First-principles data

Zr5CuBi3 (P63/mcm), rich: Zr; r2SCAN+rVV10; surface formation energy of the most favourable termination of the easiest face at the Zr-rich extreme 1.27 J/m²